DFT results

r²SCAN gives La<sub>2</sub>Pt<sub>3</sub>AuGe<sub>4</sub> (P-4m2) a mean imaginary dielectric constant ε₂ due to interband transitions at wavelengths of 800 to 2500 nm of 27. r²SCAN gives HgZn<sub>2</sub>BeSe<sub>4</sub> (I-4) a D<sub>calc</sub> of 6.02 g/cm^3, an energy relative to the most stable decomposition products of 30 meV atom⁻¹ and a cohesive energy of 2.86 eV per atom. r²SCAN gives Ba<sub>2</sub>Mg<sub>4</sub>Zn<sub>3</sub>In (P-4m2) a D<sub>calc</sub> of 4.16 g/cm^3. r2SCAN+rVV10 gives Y<sub>3</sub>Se (P-6m2) a number of interstitial electrons per formula unit of 0.15. HSE06 gives a neutral Cu vacancy defect in Sc<sub>3</sub>Cu<sub>4</sub>Si<sub>4</sub> (C2/m) (vs. pure elements, 33 atoms/cell) (remark: doubtful: it includes the strain energy of another functional's geometry) a ΔE<sub>f</sub> of 1.54 eV. r²SCAN gives Ca<sub>2</sub>Rh<sub>4</sub>PdAs<sub>3</sub> (P-4m2) a nearest-neighbour Rh–As distance of 2.33 Å, a nearest-neighbour Rh–Pd distance of 2.54 Å and a nearest-neighbour Ca–Rh distance of 3.11 Å. r²SCAN gives TiCoC (P-62m) a rigidity modulus of 175 GPa, a Young's modulus of 432 GPa, a lateral contraction ratio ν of 0.24, a D<sub>calc</sub> of 6.87 g/cm^3, a bulk modulus under hydrostatic loading of 275 GPa and an A^U of 0.06. r2SCAN+rVV10 gives BeS (110) [F-43m]/AlAsO<sub>4</sub> (01-12) [P3<sub>1</sub>21] a closest atomic contact across the interface of 1.44 Å. HSE06 predicts that interstitial H in a-Hf<sub>2</sub>Si<sub>2</sub>N<sub>2</sub>O<sub>5</sub> (site-averaged) (remark: this method failed its lab check in oxides; a learned potential made the glass) has a charge-state transition level (+1/−1) referenced to the VBM of 2.90 eV and a charge-state transition level (+1/−1) under the CBM of 1.49 eV. r²SCAN gives Tb<sub>2</sub>Fe<sub>2</sub>Si<sub>2</sub>C (C2/m) (remark: 4f moments left out) a maximum local magnetic moment of 1.49 Bohr magnetons, a saturation magnetization of 0.00 T, a magnitude of the spin polarisation P at the Fermi energy of 0.00 % and an energy change from FM to the most stable non-FM ordering of -47 meV per magnetic atom. PET-OMat-S (machine-learned potential) gives BaSe<sub>3</sub> (C2/m) a lowest optical phonon frequency at Γ (imaginary shown as negative) of 42.74 1/cm. r2SCAN+rVV10 predicts that ZnInAlTe4 (I-4) has a formation energy relative to the convex hull of 1 meV atom⁻¹, a cohesive energy of 3.10 eV per atom, a D<sub>calc</sub> of 5.35 g/cm^3 and a ΔE<sub>f</sub> with SOC of -0.504 eV per atom.